GaIrSc2 (Fm-3m) by v2-sregTM → density of states within about 0.2 eV of the Fermi energy 0.461 states/eV per atom, ⟨v_F⟩ 4.988 10⁵ m/s
WRu2Pt (Amm2) by revTPSS → density of states within about 0.2 eV of the Fermi energy 0.753 states/eV per atom
CrC (Fm-3m), (001) plane strained biaxially by -2% by DFT-LDA → density of states within about 0.2 eV of the Fermi energy 1.008 states/eV per atom, ⟨v_F⟩ 3.241 10⁵ m/s
TiNb3C4 (Cmmm) by vdW-DF3-opt1 → density of states within about 0.2 eV of the Fermi energy 0.357 states/eV per atom
Cd3SnZnSe5 (R3m) by mTASK → density of states within about 0.2 eV of the Fermi energy 0.099 states/eV per atom
In4Pd5Ni (C2/m) by DFT (PBEsol) (remark: doubtful) → density of states within about 0.2 eV of the Fermi energy 0.419 states/eV per atom
La2P (Pnnm) by r2SCAN meta-GGA → density of states within about 0.2 eV of the Fermi energy 1.235 states/eV per atom, modulus of rigidity (Hill average) 16.11 GPa, E_VRH 41.54 GPa, ν_H 0.289, aggregate compressional wave velocity V_P 3.267 km s⁻¹, aggregate shear-wave velocity V_S 1.779 km s⁻¹
Rh (Fm-3m), +2% biaxial strain in the (110) plane by OFR2 → density of states within about 0.2 eV of the Fermi energy 1.369 states/eV per atom, ⟨v_F⟩ 5.833 10⁵ m/s, E_strained − E_unstrained 19.29 meV per atom, average in-plane normal stress (+ tensile, − compressive) 11.34 GPa
Mn8Ge (I4/mmm) by DFT (PBEsol) → density of states within about 0.2 eV of the Fermi energy 1.219 states/eV per atom
Hf2Mg2C (R-3m) by r2SCAN meta-GGA → density of states within about 0.2 eV of the Fermi energy 0.372 states/eV per atom
Al5P3BiSb (R3m) by BLYP → density of states within about 0.2 eV of the Fermi energy 0.032 states/eV per atom
PtPd (R-3m) by HSE06 hybrid DFT → density of states within about 0.2 eV of the Fermi energy 1.341 states/eV per atom, ⟨v_F⟩ 4.144 10⁵ m/s
In2AgAu6(100) (P4_2/mnm), film 13.3 angstroms in thickness by HSE06 hybrid DFT → density of states within about 0.2 eV of the Fermi energy 0.295 states/eV per atom
NbTa3 (Cmcm), sheared by +1.12% between the [001] and [100] axes by mBEEF → density of states within about 0.2 eV of the Fermi energy 1.349 states/eV per atom
MgNi2AgSc4 (R-3m) by DFT (PBEsol) → density of states within about 0.2 eV of the Fermi energy 0.812 states/eV per atom, modulus of rigidity (Hill average) 26.28 GPa, E_VRH 71.78 GPa, C11 129.6 GPa, C12 71.72 GPa, C13 70.28 GPa
NbTiLa2Ge2 (P-4m2) by AM05 → density of states within about 0.2 eV of the Fermi energy 1.050 states/eV per atom
Ru2V3 (P4/mmm), (110) plane strained biaxially by +2% by MVS → density of states within about 0.2 eV of the Fermi energy 1.178 states/eV per atom
AsTe (I4/mmm) by HSEsol → density of states within about 0.2 eV of the Fermi energy 0.264 states/eV per atom, ⟨v_F⟩ 14.26 10⁵ m/s
Ru3Nb (I4/mmm), under uniaxial strain of -3.6% in the [001] direction, other dimensions fixed by HSE06 hybrid DFT → density of states within about 0.2 eV of the Fermi energy 0.681 states/eV per atom, ⟨v_F⟩ 6.564 10⁵ m/s
Sn6Co6Ti(10-11) (P6/mmm), film 8.0 angstroms in thickness by DFT (PBEsol) (remark: doubtful) → density of states within about 0.2 eV of the Fermi energy 1.103 states/eV per atom, spin polarization P close to the Fermi level -22.38 %, largest local spin magnetic moment μ_spin 1.047 μ_B
In2CuAg2 (I4mm) by vdW-DF-C09 → density of states within about 0.2 eV of the Fermi energy 0.281 states/eV per atom
2H-NbSe2, (0001) plane strained biaxially by +4.5% by r²SCAN+D3(BJ) → density of states within about 0.2 eV of the Fermi energy 1.065 states/eV per atom, E_strained − E_unstrained 51.27 meV per atom, average in-plane normal stress (+ tensile, − compressive) 7.524 GPa
AlCu3 (Pm-3m), constrained to the Ni3Al lattice by DFT (PBEsol) → density of states within about 0.2 eV of the Fermi energy 0.279 states/eV per atom, ⟨v_F⟩ 10.85 10⁵ m/s, modulus of rigidity (Hill average) 73.45 GPa, E_VRH 199.3 GPa, C11 269.0 GPa, C12 213.1 GPa [experiment: unstrained AlCu3 (bcc, Im-3m): Young's modulus 81.4 GPa (polycrystal, 873 K)]
Al2MoNb3C2 (P3m1) by vdW-DF-cx → density of states within about 0.2 eV of the Fermi energy 0.392 states/eV per atom